Compound  Symmetry  System  Functional  Remark  Result
C38H22Br2N2O6Zn  P-1  -  r²SCAN+rVV10  -  electron density of states mass 5.9 m_e; effective density of conduction states at 300 K 3.6e+20 per cm³; distance to the next conduction band 0.00 eV; hole mass 24 m_e; hole density of states mass 11 m_e; effective density of valence states at 300 K 9.6e+20 per cm³
Ga4GeSb2Se  I-42m  temperature: 300  DFT (PBEsol)  without scattering by electrons  lattice thermal conductivity in its best direction at 300 K by the Boltzmann equation in PBEsol 9.44 W/(m K); mean lattice thermal conductivity with one isotope of each element at 300 K by the Boltzmann equation in PBEsol 9.20 W/(m K); lattice thermal conductivity along a at 300 K by the Boltzmann equation in PBEsol 9.44 W/(m K); lattice thermal conductivity along b at 300 K by the Boltzmann equation in PBEsol 9.44 W/(m K); lattice thermal conductivity along c at 300 K by the Boltzmann equation in PBEsol 8.29 W/(m K)